a thermal average over PBEsol's bands (fitted to HSE06's, with spin-orbit coupling) gives In3AlP4 [I-42m] (carriers: holes) a conductivity effective mass of holes from the HSE06 band structure of 0.638 m_0.

a thermal average over PBEsol's bands (fitted to HSE06's) predicts that aluminum sulfide [R$\bar{3}$c] has a conductivity effective mass of holes from the HSE06 band structure of 0.849 m_0.